Computed values

compound  symmetry  system  theory  remark  result
CaMnP2O7  P-1  -  r2SCAN+U  -  maximum integrated spin magnetization within an atomic sphere 4.30 μB
HgCdTe$_2$  Pmn2$_1$, orthorhombic  In$_{\mathrm{Cd}}$ defect, defect formation energy minimized over growth conditions  r2SCAN+rVV10 with HSE06 band edges  -  defect formation energy at mid-gap -0.07 eV
AgMn4S8  F-43m  -  r2SCAN  -  magnetic moment on the silver atom -0.07 μB; magnetic moment on the manganese atom 3.32 μB
Sc$_5$VN$_6$  C2/m, monoclinic  -  r2SCAN  -  resistivity × MFP, worst axis 66.5 ×10⁻¹⁶ Ω m²
Y$_4$TeSe$_3$F$_4$  Cm, monoclinic  -  r2SCAN  -  directional harmonic mean hole mass ⟨1/m$_h$*⟩⁻¹ 0.438 m0; highest phonon frequency at q = 0 for the cell used in the calculation 438.1 cm-1; excess enthalpy over a mechanical mixture of R$\bar{3}$m YSeF and R$\bar{3}$m YTeF 6.840 meV atom⁻¹
Bi$_{0.43}$Pb$_{0.37}$Ba$_{0.2}$O$_{1.22}$ glass  -  -  r2SCAN+rVV10  a learned potential made the glass; this method failed its lab check; its conductivities tend to be low  κ at 300 K in the Allen-Feldman model 0.341 W m⁻¹ K⁻¹; D$_{th}$ at 300 K 0.203 mm²/s
SrIr$_{12}$B$_6$  R$\bar{3}$m, rhombohedral  -  r2SCAN  -  atomic volume 13 A^3/atom
In3Ga5P2As6  R3m  at 1 GPa  MACE-MPA-0 (machine-learned potential)  -  frequency of the lowest Γ-point optical mode (negative values denote imaginary frequencies) 24.82 cm-1
EuPtGe  P213  -  r2SCAN  -  shear modulus G 20.0 GPa; tensile modulus 55.5 GPa; Poisson's ratio 0.39; crystallographic density D$_x$ 10 g/cc; bulk modulus B 83.8 GPa; universal anisotropy 0.86
RuIrB$_2$  P$\bar{6}$m2, hexagonal  -  r2SCAN  -  mean Bader atomic volume of ruthenium 13.3 Å3; mean Bader atomic volume of iridium 14.9 Å3; mean Bader atomic volume of boron 6.7 Å3
BaRhAsO$_6$  P312, trigonal  using the BaRhSbO$_6$ cell parameters  r2SCAN  -  magnetic moment 0.2 μB/atom
BaGa$_2$SnS$_6$  C2/c, monoclinic  -  r2SCAN+rVV10  -  C46 10.4 GPa
AuGe$_5$Te$_4$  Cm, monoclinic  -  r2SCAN+rVV10  -  tellurium 5s occupation number per atom 1.8; occupied Te 5s band center relative to the Fermi level -11.67 eV; tellurium 5p occupation number per atom 4.0; occupied Te 5p band center relative to the Fermi level -3.45 eV
Fe$_5$Si  P6$_3$/mmc, hexagonal  -  r2SCAN  -  enthalpy of formation -0.1 eV atom⁻¹
GaNbF6  R-3  -  r2SCAN shifted to the HSE06 gap  -  static index of refraction (electronic only) 1.64; clamped-ion dielectric permittivity ε(∞) 2.68; refractive index at 589 nm 1.67; static electronic birefringence 0.027; birefringence value (Δn) at λ = 589 nm 0.031; Abbe no. 24
ZrPdPt$_4$  C2/m, monoclinic  -  r2SCAN  -  DOS at E$_F$ 0.56 per eV per atom